{"formula": "trigonal Rb3AgCr2O8", "sg": "#164", "xc": "DFT (r2SCAN)", "unit cell volume [Å³]": 238.0, "number of formula units Z": 1}
{"formula": "trigonal Hf4CNS2", "sg": "#164", "xc": "DFT (r2SCAN)", "unit-cell volume [Å³]": 116.9, "number of atoms in the cell": 8}
{"formula": "monoclinic In2Al4N3P3", "sg": "#8", "xc": "DFT (PBEsol)", "cell volume V (Z = 2) [Å³]": 393.8, "volume per atom [Å³]": 16.41}
{"formula": "monoclinic La2CeO5", "sg": "#15", "xc": "DFT (r2SCAN)", "volume of the conventional unit cell (Z = 4) [Å³]": 532.5}
{"formula": "Zr7NbC4", "sg": "R3m", "xc": "SevenNet-l3i5 (machine-learned potential)", "volume of the conventional unit cell (hexagonal axes, 36 atoms) [Å³]": 631.4, "volume per atom [Å³]": 17.54}
{"formula": "triclinic Y2Ga2AlInN6", "sg": "#1", "xc": "DFT (LDA)", "cell volume [Å³]": 159.7, "number of atoms in the cell": 12}
{"formula": "orthorhombic Mn2CoGa", "sg": "#40", "xc": "DFT (r2SCAN)", "unit-cell volume (Z = 8) [Å³]": 422.4}
{"formula": "monoclinic UCN", "sg": "#12", "xc": "DFT (r2SCAN)", "unit cell volume (12 atoms) [Å³]": 157.4, "volume per atom [Å³]": 13.12}
{"formula": "Li7Sn3", "sg": "P21/m", "xc": "DFT (r2SCAN)", "cell volume V (Z = 2) [Å³]": 364.2}
{"formula": "monoclinic Ni4Cd3Si3", "sg": "#6", "xc": "DFT (PBEsol)", "volume of the conventional unit cell [Å³]": 144.8, "number of formula units Z": 1, "volume per atom [Å³]": 14.48}
{"formula": "orthorhombic ErTiC4", "sg": "#47", "xc": "PET-OMat-S (machine-learned potential)", "cell volume V (6 atoms) [Å³]": 56.63, "volume per atom [Å³]": 9.438}
{"formula": "Zn2MoWS8", "sg": "P2", "xc": "optB88-vdW", "unit cell volume [Å³]": 250.7, "number of formula units Z": 1}